{"formula": "tetragonal Ir1 Pt4", "sg": "I4/m, No. 87", "case": "+1% [110] uniaxial strain", "xc": "MACE-MPA-0 (machine-learned potential)", "lowest optical phonon at the zone centre (negative if imaginary) [cm⁻¹]": 84.60}
{"formula": "tetragonal S4 Y2 Yb1", "sg": "I-42d, No. 122", "xc": "r2SCAN", "mean electron effective mass [m_e]": 0.63}